Computed values

[PBEsol] trigonal Mn3Hg3S4Te2 (#156): volume of the unit cell (12 atoms) = 308.3 Å³
[LDA] monoclinic AuInBr4 (#12): volume of the unit cell = 323.3 Å³, number of atoms in the cell = 12
[r²SCAN] Si2(CN2)N2 (Aea2): volume of the unit cell = 369.3 Å³, number of atoms in the cell = 28
[PBE] skutterudite CoAs3: volume of the unit cell (Z = 8) = 564.5 Å³
[r²SCAN] Ca3RhBi3 (Pmn21): volume of the unit cell (70 atoms) = 2020 Å³
[PBEsol] Mo4Pd3Pt5 (C2): volume of the unit cell = 353.9 Å³, number of atoms in the cell = 24
[r²SCAN] monoclinic BaAt2·2H2O (#15): volume of the unit cell (Z = 4) = 720.7 Å³
[r2SCAN+SOC] Li4Hf2ZnIn5 (I4/mmm): volume of the unit cell (24 atoms) = 447.3 Å³, volume per atom = 18.64 Å³
[r²SCAN] orthorhombic Ca4PtGa3 (#25): volume of the unit cell (Z = 1) = 202.9 Å³
[PBEsol] rhombohedral Ti2CoRu2IrAl2 (#160): volume of the unit cell (hexagonal axes, Z = 3) = 319.0 Å³, volume per atom = 13.29 Å³
[r2SCAN+rVV10] orthorhombic LuGe2Si (#63): volume of the unit cell (Z = 4) = 300.8 Å³
[PBEsol] tetragonal SnHg3S4 (#121): volume of the unit cell = 432.6 Å³, number of atoms in the cell = 16
[BEEF-vdW] Sc8Zr2ZnHg (I4/mmm): volume of the unit cell = 551.7 Å³, number of formula units Z = 2
[PET-OMat-S+D3(BJ) (machine-learned potential)] monoclinic CsGaSe2 (#15): volume of the unit cell (16 atoms) = 540.1 Å³, volume per atom = 33.76 Å³
[PBEsol] tetragonal ScInN2 (#115): volume of the unit cell = 59.02 Å³, number of formula units Z = 1
[PBEsol] tetragonal FeCoB2 (#119): volume of the unit cell (Z = 4) = 123.3 Å³, volume per atom = 7.708 Å³